crystal, symmetry, system, functional, remark, result
monoclinic As2Se3, P21/c, +2.25% biaxial strain in the (010) plane, r²SCAN+D3(BJ), -, "energy relative to the unstrained cell 5.868 meV/atom; mean in-plane stress, positive in tension 1.522 GPa"
orthorhombic AlGa4AsP4, Imm2, shear strain of +4.5% between the [100] and [010] directions, PET-OMAD-S (machine-learned potential), -, energy relative to the unstrained cell 3.811 meV/atom; shear stress 1.307 GPa
rhombohedral Zn6MgS6Se, R3m, (0001) plane strained biaxially by +1%, PET-OMat-S+D3(BJ) (machine-learned potential), -, "energy relative to the unstrained cell 1.829 meV/atom; mean in-plane stress, positive in tension 1.406 GPa"
tetragonal SnHgAgCuS4, I-4, (001) plane strained biaxially by +0.75%, r2SCAN meta-GGA, -, "energy relative to the unstrained cell 0.443 meV/atom; mean in-plane stress, positive in tension 0.408 GPa"
trigonal Ga2In2As3Sb, P3m1, (0001) plane strained biaxially by -1%, DFT (PBEsol), -, "energy relative to the unstrained cell 2.004 meV/atom; mean in-plane stress, positive in tension -1.214 GPa"
Ga2AlN3, Imm2, +2% biaxial strain in the (001) plane, r2SCAN meta-GGA, -, "energy relative to the unstrained cell 7.215 meV/atom; mean in-plane stress, positive in tension 5.201 GPa"
trigonal AlSiCN, P3m1, (11-20) plane strained biaxially by -1.5%, vdW-DF3-opt1, -, "energy relative to the unstrained cell 7.155 meV/atom; mean in-plane stress, positive in tension -7.193 GPa"
cubic GaRhFeZr, F-43m, (001) plane strained biaxially by -0.75%, MACE-MPA-0 (machine-learned potential), -, "energy relative to the unstrained cell 0.979 meV/atom; mean in-plane stress, positive in tension -1.367 GPa"
monoclinic Cr3Mo2C2, C2/m, uniaxially strained by -1.2% along [100], DFT (PBEsol), -, "energy relative to the unstrained cell 1.631 meV/atom; uniaxial stress, positive in tension -3.854 GPa"
rhombohedral B5PAs3Sb, R3m, (10-10) plane strained biaxially by +1%, DFT (PBEsol), -, "energy relative to the unstrained cell 2.873 meV/atom; mean in-plane stress, positive in tension 3.283 GPa"
tetragonal ordered Cd0.25Zn0.75O, P-4m2, uniaxially strained by +0.5% along [001], r2SCAN meta-GGA, -, "energy relative to the unstrained cell 0.049 meV/atom; uniaxial stress, positive in tension 0.248 GPa"
ZrAuIn, F-43m, -0.75% biaxial strain in the (111) plane, r2SCAN meta-GGA, -, "energy relative to the unstrained cell 1.810 meV/atom; mean in-plane stress, positive in tension -1.725 GPa"
tetragonal ordered Sn0.25Si0.25Ge0.5, P-4m2, "(001) biaxial strain, ε∥ = -2.25%, ε⊥ = 0", PET-OMat-S (machine-learned potential), -, "energy relative to the unstrained cell 10.91 meV/atom; mean in-plane stress, positive in tension -3.160 GPa"
kyanite (Al2SiO5), P-1, "(001) biaxial strain, ε∥ = +2%, ε⊥ = 0", rigid-ion Morse (force field), doubtful: a label or description may not fit the structure that was computed, "energy relative to the unstrained cell 9.887 meV/atom; mean in-plane stress, positive in tension 8.261 GPa"
rhombohedral Sb4S3, R-3m, (0001) plane strained biaxially by -1%, r²SCAN+rVV10, -, "energy relative to the unstrained cell 1.039 meV/atom; mean in-plane stress, positive in tension -0.687 GPa"
TaNb6, I4/mmm, +2.4% biaxial strain in the (001) plane, HSE06 hybrid DFT, doubtful, energy relative to the unstrained cell 13.16 meV/atom
rhombohedral MoY6O12, R-3, uniaxially strained by -1.5% along [11-20], r2SCAN meta-GGA, -, "energy relative to the unstrained cell 1.671 meV/atom; uniaxial stress, positive in tension -2.672 GPa"
L12 titanium trialuminide, Pm-3m, (001) plane strained biaxially by -0.5%, EAM (force field), -, "energy relative to the unstrained cell 0.459 meV/atom; mean in-plane stress, positive in tension -0.897 GPa"
rhombohedral cadmium cyanamide (CdCN2), R-3m, (0001) plane strained biaxially by -0.8%, r2SCAN meta-GGA, -, "energy relative to the unstrained cell 0.881 meV/atom; mean in-plane stress, positive in tension -1.091 GPa"
Li2TaNbO6, Amm2, +1% biaxial strain in the (001) plane, DFT (PBEsol), -, "energy relative to the unstrained cell 1.210 meV/atom; mean in-plane stress, positive in tension 1.390 GPa"
In3AlNAs3, P3m1, -1.2% biaxial strain in the (0001) plane, GFN1-xTB (tight binding), -, "energy relative to the unstrained cell 1.987 meV/atom; mean in-plane stress, positive in tension -1.137 GPa"
Cd5HgSe4Te2, P3m1, +4.5% uniaxial strain along [11-20], rev-vdW-DF2, -, "energy relative to the unstrained cell 5.801 meV/atom; uniaxial stress, positive in tension 1.307 GPa"
TiW2NiSi4, Pm, -1.2% uniaxial strain along [010], PET-OMat-S (machine-learned potential), doubtful: it relaxed to a cell whose proportions differ from the given one's by over 8%, "energy relative to the unstrained cell 0.624 meV/atom; uniaxial stress, positive in tension -1.035 GPa"
Zr2GaSb3, P-4m2, +2.4% shear strain between [100] and [001], SevenNet-0 (machine-learned potential), -, energy relative to the unstrained cell 0.412 meV/atom; shear stress 0.309 GPa